Compound, Symmetry, Method, Result
Y3Ga5S12, Ia-3d, r2SCAN, energy above the hull (EAH) 44 meV atom⁻¹; cohesive energy Ec 4.47 eV atom⁻¹; density 3.96 g/cc
KTlPbSe2, C2/m, r2SCAN+rVV10, energy above the hull (EAH) 73 meV atom⁻¹; cohesive energy Ec 3.10 eV atom⁻¹; density 6.09 g/cc; heat of formation with spin-orbit effects included -0.693 eV atom⁻¹
KGeAsSe3, P21/m, r2SCAN+rVV10, energy above the hull (EAH) 95 meV atom⁻¹; cohesive energy Ec 3.21 eV atom⁻¹; density 4.39 g/cc
KCuF5, Immm, r2SCAN, energy above the hull (EAH) 20 meV atom⁻¹; cohesive energy Ec 3.18 eV atom⁻¹; density 3.37 g/cc
CeBiO2Cl2, P4mm, r2SCAN+U, energy above the hull (EAH) 8 meV atom⁻¹; density 6.60 g/cc
Cs2VSe2S, C2/m, r2SCAN+rVV10, energy above the hull (EAH) 9 meV atom⁻¹; cohesive energy Ec 3.84 eV atom⁻¹; density 3.97 g/cc
Co2PdRhO6, R3, r2SCAN+U, energy above the hull (EAH) 76 meV atom⁻¹; density 7.02 g/cc
CsCe2Br6, P-31m, r2SCAN+U, energy above the hull (EAH) 27 meV atom⁻¹; density 3.57 g/cc
CsAgPuS3, Cmcm, r2SCAN+rVV10, energy above the hull (EAH) 0.0 meV atom⁻¹; cohesive energy Ec 4.26 eV atom⁻¹; density 5.95 g/cc; heat of formation with spin-orbit effects included -1.449 eV atom⁻¹
olivine-type lithium iron arsenate, -, r2SCAN+U, energy above the hull (EAH) 7 meV atom⁻¹; density 4.27 g/cc
Pu(OH)2Cl, P21/m, r2SCAN+U, energy above the hull (EAH) 0.0 meV atom⁻¹; density 6.83 g/cc
Ca6Si2O, P21/c, r2SCAN, energy above the hull (EAH) 67 meV atom⁻¹; cohesive energy Ec 3.77 eV atom⁻¹; density 2.32 g/cc
Sr3P2S8, R-3c, r2SCAN+rVV10, energy above the hull (EAH) 0.0 meV atom⁻¹; cohesive energy Ec 4.32 eV atom⁻¹; density 2.87 g/cc
Ba2Sn, Fm-3m, r2SCAN, energy above the hull (EAH) 44 meV atom⁻¹; cohesive energy Ec 3.17 eV atom⁻¹; density 4.37 g/cc; heat of formation with spin-orbit effects included -0.727 eV atom⁻¹
ordered Ba0.5Sr0.5CdOS, P3m1, r2SCAN, energy above the hull (EAH) 7 meV atom⁻¹; cohesive energy Ec 4.09 eV atom⁻¹; density 4.98 g/cc
ordered Ba0.5Sr1.5PBr, Cm, r2SCAN+rVV10, energy above the hull (EAH) 7 meV atom⁻¹; cohesive energy Ec 4.09 eV atom⁻¹; density 3.95 g/cc